DFT results

rev-vdW-DF2 predicts that ZrPt2S6 (#12) has a unit cell volume of 356.8 Å³ and a number of formula units Z of 2.